1. In2Au2Ag3 in C2/m: r²SCAN (remark: metallic, and in good metals electrons carry most of the heat) bulk modulus divided by modulus of rigidity 4.91, speed of sound (longitudinal) 3.16 km/s, transverse sound velocity 1.26 km/s, mean sound velocity v_m 1.43 km/s, T_Debye 160 K, lower limit of lattice thermal conductivity 0.45 W/m-K
2. Be2LiPH2 in P21/m: r²SCAN nearest-neighbour bond length d(Be–H) 1.48 Å, nearest-neighbour bond length d(Li–H) 2.15 Å, nearest-neighbour bond length d(Be–P) 2.17 Å
3. C11H11ClN2O3 in P-1: r2SCAN+rVV10 nearest-neighbour bond length d(C–H) 1.08 Å, nearest-neighbour bond length d(C–N) 1.30 Å, nearest-neighbour bond length d(C–O) 1.33 Å, shortest C–C distance 1.39 Å, nearest-neighbour bond length d(C–Cl) 1.79 Å
4. AgBa2Sb in Fm-3m, Se_{Sb} defect, under the most favorable growth conditions for the defect: r2SCAN+rVV10 with HSE06 band edges formation energy (charge +1, Fermi level at VBM) 0.64 eV, formation energy (charge 0, Fermi level at VBM) 1.11 eV
5. HgCs2BrCl3 in Immm: r2SCAN+rVV10 Cl 3p electron count per atom (filled states) 5.7, Cl 3p-band center vs. VBM (occupied states) -1.83 eV
6. Sn3Pt12Ta in P4/mmm: r²SCAN electric field gradient asymmetry η at the tantalum nucleus 0.00
7. Zn4Se3S in R3m, V_{S} defect: DD-RSH-CAM E(+2/0) - E_VBM 1.72 eV, E_CBM - E(+2/0) 1.37 eV, E(0/−2) - E_VBM 2.85 eV, E_CBM - E(0/−2) 0.24 eV
8. Nb2Te in P4/nmm: r²SCAN Eliashberg coupling constant λ 1.07, relative contribution of the three lowest phonon branches to λ 39 %, superconducting critical temperature T_c 9.7 K, T_c (anisotropic) 11 K, T_c^McMillan 9.8 K, T_c^AD 10 K
9. SiSe2 in P21/c, 600 K: r2SCAN+rVV10 κ_lat (a axis) 0.49 W/m-K, phonon thermal conductivity along b 1.3 W/m-K, lattice thermal conductivity along the c axis 2.0 W/m-K
10. C11H21AuCl4N2 in Cmc21: r2SCAN+rVV10 electron effective mass along the c axis 1.0 mₑ, m_e* along a 2.2 mₑ
11. Y2Rh2Ag in P4/mbm: r²SCAN density of states at the Fermi level 0.52 per eV per atom
12. ReRb2Cl6 (111) in Fm-3m, thickness t = 23.0 Å: r2SCAN+D3(BJ) (remark: not the ground state) net magnetic moment μ 0.33 μB/atom
13. AgSO3F in C2/m: r2SCAN+rVV10 nearest-neighbour bond length d(S–O) 1.44 Å, nearest-neighbour bond length d(S–F) 1.60 Å, nearest-neighbour bond length d(Ag–O) 2.29 Å
14. CrInO4 in Cmcm: r2SCAN+U O 2p electron count per atom (filled states) 4.8, O 2p-band center vs. VBM (occupied states) -3.98 eV
15. Ca2AgScTe4 in P2/m: r2SCAN + SOC valence-band spin-splitting energy 0.00 meV, linear-in-k valence-band spin-splitting parameter 0.00 eV Å, magnitude of the conduction-band spin splitting 0.00 meV, linear spin-splitting coefficient of the conduction band 0.00 eV Å
16. SnScCuS3 in P21/m: r²SCAN V/N 20.2 Å^3/atom